Computed values

| crystal | space group | case | functional | remark | result |
|---|---|---|---|---|---|
| Y3AuIn3Ge2 | P-62m | - | r²SCAN | - | lightness in the CIE L*a*b* color space 78; colour parameter a* -2; CIE b* -2; C* value in CIELAB color space 3 |
| In(101)/K-terminated KMgF₃(001) | - | - | r2SCAN+rVV10 with HSE06 band edges | - | Φ_Bn 4.28 eV |
| rhombohedral Cu₂Au₂Zn₃ | R3̄m | - | r²SCAN | - | Cu 3d PDOS at E_F (states/eV/Cu atom) 0.084; Au 5d PDOS at E_F (states/eV/Au atom) 0.064; Zn 3d PDOS at E_F (states/eV/Zn atom) 0.005 |
| monoclinic SiTeS | P2₁/c | - | BSE on r2SCAN | - | X-ray linear dichroism (XLD) at the sulfur K edge 0.31 Mb; BSE depth of the lowest-energy S K-edge XAS peak below the CBM 1.0 eV |
| HfZrO4 | Pc | Sr on Hf's site next to Sr on Hf's site, an ordered alloy | r²SCAN | the host may rearrange around Sr_Hf–Sr_Hf(0) | complex binding energy (energy cost of separating the pair) for (Sr_Hf-Sr_Hf) (q = 0) from Sr_Hf (q = 0) + Sr_Hf (q = 0) 0.68 eV |
| cubic Co₄CuSe₈ | F4̄3m | +1% biaxial strain in the (111) plane | GAM | - | mean atomic volume 20.5 A^3/atom |
| tetragonal Ti₅NbMn₄ | P4/mmm | - | r²SCAN | - | electric field gradient V_zz at Nb -2.30 ×10²¹ V/m²; Nb quadrupolar asymmetry parameter η_Q 0.00; magnitude of the Nb quadrupole coupling constant 17.8 MHz; frequency of the uppermost Nb NQR line 2.96 MHz |
| trigonal Ca₂PbCl₆ | P3̄1m | +1.5% biaxial strain in the (0001) plane | LAK | - | calculated bandgap 4.48 eV |
| tetragonal LaNiGa₃ | I4mm | +1.5% uniaxial strain along [001] | r²SCAN | - | mean ε_trans -0.517 % |
| monoclinic MgCoO₂ | P2₁/m | at 600 K | r2SCAN+U | - | wavenumber below which modes carry 50% of the heat in a polycrystal with 100 nm grains 119 cm⁻¹; wavenumber below which modes carry 90% of the heat in a polycrystal with 100 nm grains 369 cm⁻¹ |
| monoclinic gallium(III) oxide | - | Ga-site In paired with Ga-site Be (InGa–BeGa) | HSE06 | - | total magnetic moment in charge state +1 2 μ_B; total magnetic moment in charge state 0 1 μ_B; total magnetic moment in charge state -1 0 μ_B |
| ThNi2B2C | I4/mmm | - | r²SCAN | - | mean Th Bader volume 18.8 Å³; mean Ni Bader volume 11.8 Å³; mean B Bader volume 6.7 Å³; mean C Bader volume 12.9 Å³ |